Computed values

Y4RhGa12 (Im-3m, #229) was studied in r²SCAN, where its electric field gradient Vzz at Y equals 3.63 ×10²¹ V/m², its ηQ(Y) equals 0.00 and its electric field gradient Vzz at Rh equals 0.00 ×10²¹ V/m².
Within r²SCAN, RhInSn2 (Cmcm, #63) is found to have an electric field gradient Vzz at Rh of 1.01 ×10²¹ V/m², a ηQ(Rh) of 0.77, an electric field gradient Vzz at In of 17.8 ×10²¹ V/m², a ηQ(In) of 0.78, an In quadrupolar coupling magnitude of 332 MHz and a max. NQR freq. (In) of 52.4 MHz.